Simulation summary

TlPaOS$_{2}$ [No. 123] by r²SCAN → computed smallest direct band-gap energy E$_{g}$,dir 1.64 eV, computed E$_{g}$ (with SOC) 1.34 eV
CoIrGe2 [Pmc21] by r2SCAN+rVV10 → formation energy -0.21 eV atom⁻¹
FrYS$_{2}$ [No. 194] by r2SCAN+rVV10 shifted to the HSE06 gap → direct absorption onset at α = 1 μm⁻¹ 3.55 eV, computed absorption edge offset above E$_{g}$ 0.53 eV, direct absorption onset at α = 10 μm⁻¹ 3.74 eV, coefficient of direct absorption for 589 nm light 0.00 per μm, ideal solar cell efficiency for a 0.5 μm thick absorber with direct absorption only 0.9 %
Lu2Fe12P7 [P-6] by r²SCAN → density of states at the Fermi energy 0.52 per eV per atom
ordered Mg$_{0.5}$Zn$_{0.5}$Se [No. 156] by r2SCAN+rVV10 and r2SCAN → Raman shift Δν̃ of the most intense peak 54 cm⁻¹, area percentage of the strongest Raman peak 57, Raman efficiency of the strongest peak 60 ×10⁻⁹ per cm per sr, summed Raman efficiency ΣS_i (all peaks) 100 ×10⁻⁹ per cm per sr, average electronic contribution to the dielectric constant 5.24
YAg$_{5}$ [No. 216] by r²SCAN → modulus of rigidity 29.2 GPa, Young's modulus of elasticity 79.4 GPa, Poisson ratio (ν) 0.36, D$_{calc}$ 8.94 g cm⁻³, bulk modulus B 93.8 GPa, universal anisotropy index A^U 0.06
Ni$_{2}$Rh$_{4}$IrPt$_{2}$ [No. 12] by r²SCAN → formation energy 0.00 eV atom⁻¹
C$_{12}$H$_{12}$BIN$_{2}$O$_{3}$ [No. 2] by r2SCAN+rVV10 shifted to the HSE06 gap → direct absorption onset at α = 1 μm⁻¹ 3.72 eV, computed absorption edge offset above E$_{g}$ 0.17 eV, direct absorption onset at α = 10 μm⁻¹ 4.60 eV, coefficient of direct absorption for 589 nm light 0.00 per μm, ideal solar cell efficiency for a 0.5 μm thick absorber with direct absorption only 0.6 %